DFT results

When Ta3Nb3Au (P-1) is calculated with DFT-r2SCAN, the computed band gap with spin-orbit coupling is 0.00 eV.
We ran r2SCAN+rVV10 shifted to the HSE06 gap on RbCuThS3 (Cmcm) and found that its refractive index at 589 nm (along a) is 2.49, its refractive index at 589 nm (along b) is 2.24 and its refractive index at 589 nm (along c) is 2.51.
When CaY2Se4 (Imma) is calculated with r2SCAN+rVV10, the distance to the next valence band is 0.02 eV.
We ran DFT-r2SCAN on the phosphorus-aluminum pair (P_Si–Al_Si) in sinoite (Si2N2O) and found that its transition level above valence band (+1/0) is -0.14 eV and its transition level above valence band (0/-2) is 4.67 eV.
When the (212) surface of BiZn2O2(PO4) (Pnma) is calculated with DFT-r2SCAN, the surface energy is 0.74 J/m².
When C18H28FeN14O2Se2 (P-1) is calculated with r2SCAN+rVV10 and r2SCAN, the strongest infrared line is 3526 cm-1, the strongest infrared line's intensity is 2130 km/mol, the total infrared intensity is 9759 km/mol and the highest polar longitudinal frequency is 3648 cm-1.
We ran DFT-r2SCAN on amorphous Si0.54Y0.34Al0.12O1.138N0.421 (remark: a learned potential made the glass) and found that its formation energy is -2.702 eV/atom.
We ran r2SCAN+U+rVV10 on WTeCl9 (P-1) and found that its elastic constant (C44) is 10.6 GPa, its elastic constant (C55) is 5.4 GPa, its elastic constant (C66) is 6.8 GPa, its elastic constant (C14) is 0.0 GPa, its elastic constant (C15) is 2.3 GPa and its elastic constant (C16) is -0.8 GPa.
When amorphous Si29Ge23S24Se24 is calculated with r2SCAN+rVV10 (remark: a learned potential made the glass; this method failed its lab check; its conductivities tend to be low), the Allen-Feldman thermal conductivity (100 K) is 0.176 W/(m K), the Allen-Feldman thermal conductivity (150 K) is 0.195 W/(m K), the Allen-Feldman thermal conductivity (200 K) is 0.205 W/(m K), the Allen-Feldman thermal conductivity (250 K) is 0.210 W/(m K), the Allen-Feldman thermal conductivity (400 K) is 0.217 W/(m K) and the Allen-Feldman thermal conductivity (500 K) is 0.219 W/(m K).
We ran r2SCAN+rVV10 on TaVSbTe6 (P21/m) and found that its largest atomic moment is 2.14 μB, its magnetisation is 0.00 T, its size of the spin polarisation at Fermi level is 0.00 % and its lead of parallel spins over the best other order is -42 meV per magnetic atom.
When In2Te2Se (R-3m) is calculated with DFT-r2SCAN, the density is 6.13 g/cm³, the energy above competing phases is 103 meV/atom, the cohesive energy is 2.80 eV/atom and the states at Fermi level is 0.17 per eV per atom.
When AuSn (P63/mmc) is measured, the formation enthalpy is -30.5 kJ/mol, or -0.158 eV/atom (hexagonal, 298 K). We ran optB88-vdW on NiAs-type AuSn and found that its formation energy is -0.09 eV per atom.
We ran DFT-PBEsol on Ti3CoOs (I4mm) and found that its bulk modulus is 197 GPa.
We ran DFT-r2SCAN on ZrMnP (Pnma) and found that its density is 6.62 g/cm³, its energy above competing phases is -58 meV/atom, its cohesive energy is 5.20 eV/atom and its states at Fermi level is 0.27 per eV per atom.
We ran WC on the (110) surface of V3W (Fm-3m) (10.6 Å film) and found that its computed band gap is 0.00 eV.
We ran DFT-PBEsol on the (010) Cd4HgS4Te surface (Cm) (6.3 Å thin film) and found that its surface ionization energy is 5.60 eV.
When BaCaAg2As2 (P-3m1) is calculated with r2SCAN+SOC (remark: doubtful: the gap is so narrow that the bands may be inverted), the electron effective mass is 0.03 electron masses.
We ran DFT-r2SCAN on CaBi2O6 (P42/mnm) (evaluated at temperature T = 600 K) and found that its median free path (heat carriers) is 24 nm, its median speed (heat carriers) is 2.6 km/s and its median lifetime (heat carriers) is 7.6 ps.
Experiment gives unstrained GaN (zincblende, F-43m) an electronic permittivity of 5.3 (300 K) and a refractive index of 2.5 (at 413 nm). We ran PBEsol+D3(BJ) on cubic GaN (+1.2% (110) biaxial strain) and found that its lowest optical phonon at the zone centre (negative if imaginary) is 529.8 cm⁻¹, its mean electronic relative permittivity is 6.019 and its long-wavelength refractive index (mean over directions) is 2.453.
We ran PBEsol + spin-orbit coupling on Hf3Rh2In3 (P-62m) and found that its phonon-limited resistivity at 300 K is 31.0 μΩ cm.
When Mg2RhCu2 (R-3m) is calculated with DFT-r2SCAN, the electrons per atom (filled shells, Rh 4d) is 9.0, the band centre from the Fermi level (filled shells, Rh 4d) is -2.06 eV, the electrons per atom (filled shells, Cu 3d) is 9.8 and the band centre from the Fermi level (filled shells, Cu 3d) is -2.77 eV.
We ran DFT-r2SCAN on Co4Zn3 (I4/mmm) and found that its magnetic moment is 0.95 μB per atom.
When Fr4NpF10 (I4/m) is calculated with r2SCAN+U, the nearest neighbours (Np–F) is 2.12 Å and the nearest neighbours (Fr–F) is 2.85 Å.
We ran DFT-r2SCAN on a neutral tin vacancy (V_Sn) in Sr2SnO4 (P42/ncm) (Sn-rich) and found that its unrelaxed formation energy is 12.19 eV and its change of net moment is 2 μB.